First-principles data

[HSE06] CdCN2 (R-3m): total magnetic moment per formula unit = 0.00 μB
[HSE06] Ca₂VO₃ (P3̄m1) (remark: not the ground state): total magnetic moment per formula unit = 3.0 μB
[r²SCAN] LiEu₂RuO₆ (P2₁/c): total magnetic moment per formula unit = 0.00 μB
[BEEF-vdW] BaGdO₂ (R3̄m) (remark: the magnetic order is undecided): total magnetic moment per formula unit = 0.00 μB
[r²SCAN] Y3Mn3Ga2Si (P-62m): total magnetic moment per formula unit = 3.62 μB
[r²SCAN] DyRhBi (Pnma) (remark: 4f moments left out): total magnetic moment per formula unit = 0.00 μB
[r2SCAN+U] Ba8Mn8O23 (Amm2): total magnetic moment per formula unit = 0.00 μB
[PBEsol] silver ferrite (R3̄m) (remark: other calculations of this phase find no net moment): total magnetic moment per formula unit = 1.05 μB
[r²SCAN] Sc₇NbB₁₆ (P6/mmm): total magnetic moment per formula unit = 0.00 μB
[r2SCAN0] Ag₂CrGaO₄ (C2/m): total magnetic moment per formula unit = 0.00 μB
[r²SCAN] Na₃CuAl₄O₈ (P1): total magnetic moment per formula unit = 0.00 μB
[r2SCAN+U+rVV10] Cs₂MoBr₅Cl (Fmm2): total magnetic moment per formula unit = 0.00 μB
[PBEsol+SOC] FeHgO (C2/m) (remark: another spin order may be lower): total magnetic moment per formula unit = 2.92 μB
[r2SCAN+rVV10] Nb₃S₂ (I4/mmm): total magnetic moment per formula unit = 0.00 μB
[r²SCAN] BaRhO3 (C2/m): total magnetic moment per formula unit = 1.0 μB
[r²SCAN] Hf₆GaSb (Pm3̄): total magnetic moment per formula unit = 0.00 μB